Calculated properties

C₆N₆O₃ (P6₃/m), 4 GPa | r2SCAN+D3(BJ) | lowest optical-branch frequency at the BZ center (negative for an imaginary mode): 89.34 cm^-1
HfPtNiSi2 (I-4m2) | PET-OMat-S (machine-learned potential) | lowest optical-branch frequency at the BZ center (negative for an imaginary mode): 93.73 cm^-1
Sr2H4SeS3 (Cm) | r2SCAN+D3(BJ) | lowest optical-branch frequency at the BZ center (negative for an imaginary mode): 18.23 cm^-1
BeZn₃Se₄ (beryllium zinc selenide) (I-42m) | GGA-PBEsol | lowest optical-branch frequency at the BZ center (negative for an imaginary mode): 75.82 cm^-1
MgCdTe₂ (magnesium cadmium telluride) (I-42d) | r²SCAN | lowest optical-branch frequency at the BZ center (negative for an imaginary mode): 43.00 cm^-1 | average lattice thermal conductivity at 300 K: 5.342 W/mK | κ_L (⊥ c, 300 K): 5.223 W/mK | lattice thermal conductivity in the c direction at 300 K: 5.582 W/mK | orientation-averaged phonon thermal conductivity at 300 K for isotopically pure material: 5.444 W/mK
AgZn₃InS₅ (silver zinc indium sulfide) (P1) | GGA-PBEsol | lowest optical-branch frequency at the BZ center (negative for an imaginary mode): 46.14 cm^-1
Mn3ZnC (Pm-3m) | r²SCAN | lowest optical-branch frequency at the BZ center (negative for an imaginary mode): 154.9 cm^-1
Ga₂BAs₃ (Imm2) | GGA-PBEsol | lowest optical-branch frequency at the BZ center (negative for an imaginary mode): 75.56 cm^-1 | average lattice thermal conductivity at 300 K: 33.37 W/mK | orientation-averaged phonon thermal conductivity at 300 K for isotopically pure material: 34.26 W/mK
intermetallic RuCo₃ (R-3m) | GGA-PBEsol | lowest optical-branch frequency at the BZ center (negative for an imaginary mode): 108.5 cm^-1
intermetallic ZrPtCu₂ (P4/mmm) | SevenNet-l3i5 (machine-learned potential) | lowest optical-branch frequency at the BZ center (negative for an imaginary mode): 39.67 cm^-1
NaYW₂O₈ (sodium yttrium tungsten oxide) (I-4) | PET-OMAD-S (machine-learned potential) | lowest optical-branch frequency at the BZ center (negative for an imaginary mode): 71.76 cm^-1
Li₃H₂F (P-3m1) | r²SCAN | lowest optical-branch frequency at the BZ center (negative for an imaginary mode): 204.9 cm^-1 | one-third of the trace of the high-frequency dielectric tensor: 2.964 | directionally averaged long-wavelength refractive index: 1.722 | Δn (n_e − n_o): -0.080